r2SCAN with spin–orbit coupling predicts that electrons in Cu2MgSnSe4 (P-42m) (remark: The undoped crystal's own electrons and holes change the coefficient by 10 μV/K or more up to 10¹⁹ per cm³ at 300 K, up to 10²⁰ at 600 K and up to 10²⁰ at 900 K, and the second set's often at heavier doping and lower temperature too. Those values, of which some even have their sign reversed, hang on the overlap, and on giving electrons and holes the same relaxation time. r2SCAN can close a real gap. HSE06 gives these bands a gap of 0.40 eV) has a highest power factor normalised by the relaxation time at 300 K of 1.6 ×10¹⁰ W/(m K² s), a highest power factor normalised by the relaxation time at 600 K of 6.0 ×10¹⁰ W/(m K² s) and a highest power factor normalised by the relaxation time at 900 K of 13 ×10¹⁰ W/(m K² s).

HSE06 with spin–orbit coupling predicts that electrons as charge carriers in stephanite (Ag5SbS4) has a (S²σ/τ)_max at T = 300 K subject to abs(S) ≥ 100 μV/K of 2.4 ×10¹⁰ W/(m K² s), a (S²σ/τ)_max at T = 600 K subject to abs(S) ≥ 100 μV/K of 11 ×10¹⁰ W/(m K² s) and a (S²σ/τ)_max at T = 900 K subject to abs(S) ≥ 100 μV/K of 23 ×10¹⁰ W/(m K² s).

HSE06 with spin–orbit coupling predicts that electrons as charge carriers in vacancy-ordered double perovskite cesium hexabromoplatinate has a highest power factor normalised by the relaxation time at 300 K of 8.7 ×10¹⁰ W/(m K² s), a highest power factor normalised by the relaxation time at 600 K of 22 ×10¹⁰ W/(m K² s) and a highest power factor normalised by the relaxation time at 900 K of 33 ×10¹⁰ W/(m K² s).

HSE06 with spin–orbit coupling gives electrons as charge carriers in CsHS2O7 (P-1) a highest power factor normalised by the relaxation time at 300 K of 3.1 ×10¹⁰ W/(m K² s), a highest power factor normalised by the relaxation time at 600 K of 8.5 ×10¹⁰ W/(m K² s) and a highest power factor normalised by the relaxation time at 900 K of 15 ×10¹⁰ W/(m K² s).

HSE06 with spin–orbit coupling predicts that electrons as charge carriers in ZnSnAsP (I2_12_12_1) has a (S²σ/τ)_max at T = 300 K subject to abs(S) ≥ 100 μV/K of 1.1 ×10¹⁰ W/(m K² s).

r2SCAN with spin–orbit coupling predicts that holes in Cd3ZnO4 (P-43m) (remark: The undoped crystal's own electrons and holes change the coefficient by 10 μV/K or more up to 10¹⁹ per cm³ at 300 K, up to 10²⁰ at 600 K and up to 10²⁰ at 900 K, and the second set's often at heavier doping and lower temperature too. Those values, of which some even have their sign reversed, hang on the gap, and on giving electrons and holes the same relaxation time. r2SCAN usually makes a gap too narrow. HSE06 gives these bands a gap of 1.21 eV) has a highest power factor normalised by the relaxation time at 300 K of 20 ×10¹⁰ W/(m K² s), a highest power factor normalised by the relaxation time at 600 K of 52 ×10¹⁰ W/(m K² s) and a highest power factor normalised by the relaxation time at 900 K of 75 ×10¹⁰ W/(m K² s).

r2SCAN with spin–orbit coupling predicts that electrons as charge carriers in Rb2NaRhF6 (Fm-3m) has a highest power factor normalised by the relaxation time at 300 K of 14 ×10¹⁰ W/(m K² s), a highest power factor normalised by the relaxation time at 600 K of 21 ×10¹⁰ W/(m K² s) and a highest power factor normalised by the relaxation time at 900 K of 21 ×10¹⁰ W/(m K² s).

HSE06 with spin–orbit coupling gives electrons in AgInHfS4 (Imma) a (S²σ/τ)_max at T = 300 K subject to abs(S) ≥ 100 μV/K of 2.4 ×10¹⁰ W/(m K² s), a (S²σ/τ)_max at T = 600 K subject to abs(S) ≥ 100 μV/K of 6.4 ×10¹⁰ W/(m K² s) and a (S²σ/τ)_max at T = 900 K subject to abs(S) ≥ 100 μV/K of 22 ×10¹⁰ W/(m K² s).

HSE06 with spin–orbit coupling gives electrons as charge carriers in Mg2TiTa2N6 (C2/m) a highest power factor normalised by the relaxation time at 300 K of 11 ×10¹⁰ W/(m K² s), a highest power factor normalised by the relaxation time at 600 K of 34 ×10¹⁰ W/(m K² s) and a highest power factor normalised by the relaxation time at 900 K of 58 ×10¹⁰ W/(m K² s).

HSE06 with spin–orbit coupling gives electrons as charge carriers in Cu2WTe4 (I-42m) a highest power factor normalised by the relaxation time at 300 K of 17 ×10¹⁰ W/(m K² s), a highest power factor normalised by the relaxation time at 600 K of 37 ×10¹⁰ W/(m K² s) and a highest power factor normalised by the relaxation time at 900 K of 48 ×10¹⁰ W/(m K² s).

HSE06 with spin–orbit coupling predicts that electrons as charge carriers in CaLaON (P4/mmm) has a highest power factor normalised by the relaxation time at 300 K of 5.9 ×10¹⁰ W/(m K² s), a highest power factor normalised by the relaxation time at 600 K of 21 ×10¹⁰ W/(m K² s) and a highest power factor normalised by the relaxation time at 900 K of 42 ×10¹⁰ W/(m K² s).

r2SCAN with spin–orbit coupling gives valence-band holes in RuAsP (Pmn2_1) (remark: The undoped crystal's own electrons and holes change the coefficient by 10 μV/K or more up to 10¹⁸ per cm³ at 600 K and up to 10¹⁹ at 900 K, and the second set's often at heavier doping and lower temperature too. Those values hang on the gap, and on giving electrons and holes the same relaxation time. r2SCAN usually makes a gap too narrow. HSE06 gives these bands a gap of 0.98 eV) a (S²σ/τ)_max at T = 300 K subject to abs(S) ≥ 100 μV/K of 28 ×10¹⁰ W/(m K² s).